First-principles data

Q: What does r2SCAN give for CaCuRuSi2 (I-4m2)?
A: The DOS near E_F (about ±0.2 eV) is 0.521 states/eV per atom.